## Pt2LuB (P6222), mobile holes (h⁺)
r2SCAN+SOC results
remark: The undoped crystal's own electrons and holes change the coefficient by 10 μV/K or more up to 10²¹ per cm³ at 300 K, up to 10²¹ at 600 K and up to 10²¹ at 900 K, and the second set's often at heavier doping and lower temperature too. Those values, of which some even have their sign reversed, hang on the overlap, and on giving electrons and holes the same relaxation time. r2SCAN can close a real gap. HSE06 gives these bands no gap
Seebeck coefficient at 900 K (doping 1e+18 per cm³): -11 μV/K
Seebeck coefficient at 900 K (doping 1e+19 per cm³): -11 μV/K
Seebeck coefficient at 900 K (doping 1e+20 per cm³): -6 μV/K
Seebeck coefficient at 900 K (doping 1e+21 per cm³): 27 μV/K

## TlHP2O7 (P21/c), electrons as charge carriers
r2SCAN+SOC results
Seebeck coefficient at 900 K (doping 1e+18 per cm³): -564 μV/K
Seebeck coefficient at 900 K (doping 1e+19 per cm³): -368 μV/K
Seebeck coefficient at 900 K (doping 1e+20 per cm³): -182 μV/K